Simulation summary

molybdenum(III) fluoride (space group C2/m, monoclinic) by GGA-PBEsol => calculated band gap 0.73 eV
Al1 Mn1 Pt1 Ti1 (space group F-43m, cubic) by r²SCAN => rms displacement along one axis at 0 K (Ti) 0.038 Å, rms displacement along one axis at 0 K (Mn) 0.037 Å, rms displacement along one axis at 0 K (Pt) 0.027 Å, rms displacement along one axis at 0 K (Al) 0.046 Å
F2 Li2 S1 Sr2 Te1 (space group P4mm, tetragonal) by rev-vdW-DF2 => volume 19.7 Å³ per atom
ScMo6S8 (space group P1) by r²SCAN => nearest neighbours (Mo–S) 2.39 Å, nearest neighbours (Sc–S) 2.46 Å
layered LiRhO2, hole transport by HSE06 + SOC => Seebeck coefficient at 300 K (doping 1e+18 per cm³) 776 μV/K, Seebeck coefficient at 300 K (doping 1e+19 per cm³) 578 μV/K, Seebeck coefficient at 300 K (doping 1e+20 per cm³) 380 μV/K, Seebeck coefficient at 300 K (doping 1e+21 per cm³) 188 μV/K
La1 Ni6 Zn6 (space group Immm, orthorhombic) by r²SCAN => shear modulus 48.3 GPa, Young's modulus 129 GPa, Poisson ratio 0.34, density 8.32 g/cm³, hydrostatic bulk modulus 132 GPa, universal anisotropy index 1.1
BaAl2O(BO3)2 (space group R32), F on O's site, site 3b at 0 0 0.5 by HSE => transition level above valence band (+1/-1) 5.48 eV, transition level below conduction band (+1/-1) 0.90 eV
Al1 Ga1 O4 Zn1 (space group Imma, orthorhombic), Ga vacancy defect by HSE => transition level above valence band (-2/-3) 2.32 eV, transition level below conduction band (-2/-3) 2.78 eV
As2 Ce1 Li1 Zn1 (space group P3m1, trigonal) by r2SCAN shifted to the HSE06 gap => calculated onset above band gap 0.29 eV, onset of direct absorption at 10 per μm 2.44 eV, direct absorption at 589 nm 1.1 per μm, efficiency of an ideal solar cell 0.5 μm thick by direct absorption 21.8 %
HgBe3S3Se (space group R3m) by PET-OMAD-S (machine-learned potential) => shear modulus (Hill average) 41.07 GPa, Young's modulus (Hill average) 104.2 GPa, elastic constant C11 122.6 GPa, elastic constant C12 41.77 GPa, elastic constant C13 43.88 GPa, elastic constant C33 184.2 GPa
B2 Fr1 O6 Ta1 (space group Pmn21, orthorhombic) by HSE => calculated least direct gap 5.26 eV, calculated band gap with spin-orbit coupling 4.92 eV, calculated least direct gap with spin-orbit coupling 5.18 eV
1L-HfS2 supported on ZrC(100) by r2SCAN+rVV10 => unrelaxed work of separation 0.648 J/m², spacing 2.98 Å, work function of the contact 3.97 eV, change of vacuum level on adding the sheet 1.09 eV
BaY2Ni4Ga2 (space group C2/m) by r²SCAN => shear modulus 31.4 GPa, Young's modulus 83.6 GPa, Poisson ratio 0.33, density 6.65 g/cm³, hydrostatic bulk modulus 81.8 GPa, universal anisotropy index 0.87
Ca8 Ni1 Zn2 (space group C2/m, monoclinic) by r²SCAN => electrons per atom (filled shells, Ni 3d) 9.2, band centre from the Fermi level (filled shells, Ni 3d) -1.52 eV, electrons per atom (filled shells, Zn 3d) 10, band centre from the Fermi level (filled shells, Zn 3d) -7.27 eV
C12H14N2O3 (space group P-1) by r2SCAN+rVV10 => electrons per atom (filled shells, N 2p) 2.6, band centre from the valence band top (filled shells, N 2p) -6.24 eV
S5 Si1 Y6 (space group C2/m, monoclinic) by r²SCAN => absorption of a small sphere in water (400 to 700 nm) 26 μm²/μm³, absorption of a small sphere in water (700 to 1350 nm) 22 μm²/μm³
titanium(IV) telluride (space group R-3m, rhombohedral) by PBEsol + SOC => plasma energy (a) 4.1 eV, plasma energy (c) 1.2 eV
C17H12ClNO (space group P-1, triclinic) by r2SCAN+rVV10 => mean Bader charge (C) 0.09 e, mean Bader charge (H) 0.11 e, mean Bader charge (O) -1.27 e, mean Bader charge (N) -1.35 e, mean Bader charge (Cl) -0.26 e
Rh1 Ti1 Zn2 (space group P21/m, monoclinic) by r²SCAN => plasma frequency 3.69 eV, rms Fermi velocity 3.63 ×10⁵ m/s, resistivity times mean free path 14.7 ×10⁻¹⁶ Ω m², lowest plasma frequency 3.02 eV, highest plasma frequency 4.70 eV, resistivity times mean free path along best axis 10.5 ×10⁻¹⁶ Ω m²
tetragonal perovskite strontium hafnium oxide, electrons as charge carriers by r2SCAN + SOC => Seebeck coefficient at 300 K (doping 1e+18 per cm³) -460 μV/K, Seebeck coefficient at 300 K (doping 1e+19 per cm³) -268 μV/K, Seebeck coefficient at 300 K (doping 1e+20 per cm³) -120 μV/K, Seebeck coefficient at 300 K (doping 1e+21 per cm³) -44 μV/K
ZrTe2Br5 (space group C2/m) by r2SCAN+rVV10 => electron mass (at 6° from the normal to the ab plane) 0.95 m_e, electron mass (along b) 1.0 m_e, electron mass (at 6° from a) 2.4 m_e
Mn3 Si1 V2 (space group Cmmm, orthorhombic) by r²SCAN => permittivity at 633 nm (ε1) 8.2, permittivity at 633 nm (ε2) 22
Ca1 O6 Sc2 Ti1 (space group R3, rhombohedral), Zr replacing Sc, at (0, 0, 0.22) on Wyckoff site 3a, growth optimized to form this defect by r2SCAN with HSE06 band edges (remark: further charges may be stable) => formation energy with Fermi level at valence band top (charge +1) -4.20 eV, formation energy with Fermi level at valence band top (charge 0) -0.07 eV
Al1 Ca2 Pd3 (space group R-3m, rhombohedral) by r²SCAN => mean Bader basin volume (Ca) 13.5 Å³, mean Bader basin volume (Pd) 24.9 Å³, mean Bader basin volume (Al) 11.2 Å³
Al1 N1 Ti1 (space group P63/mmc, hexagonal) by r²SCAN => energy of formation -1.18 eV per atom
C2 Co1 Ta4 (space group Cmcm, orthorhombic) by r²SCAN => shear modulus 137 GPa, Young's modulus 352 GPa
Ba2 Cu3 Si5 (space group Ibam, orthorhombic) by r²SCAN => states at the Fermi level 0.20 per eV per atom
InSb2Te4 (space group Cmcm) by r2SCAN+rVV10 => quadrupole coupling size (Sb) 61.7 MHz, highest NQR line (Sb) 18.5 MHz
aluminum(III) oxide (space group P-31c, trigonal) by HSE => calculated band gap 7.74 eV [observed: Al2O3 (sapphire, R-3c): band gap = 9.0 eV (300 K)]
Cd1 O3 Zn2 (space group Cc, monoclinic) by r²SCAN => field gradient Vzz (Cd) 2.56 ×10²¹ V/m², field gradient's asymmetry (Cd) 0.49
B4 Os4 Sm1 (space group P42/n, tetragonal) by r²SCAN => field gradient Vzz (B) 1.50 ×10²¹ V/m², quadrupole coupling size (B) 1.47 MHz, highest NQR line (B) 0.753 MHz
Br5 K1 Pb2 (space group I4/mcm, tetragonal) by r2SCAN+rVV10 and r2SCAN => electron Frohlich coupling 4.06, electron polaron binding 67 meV, mean longitudinal polar phonon 16 meV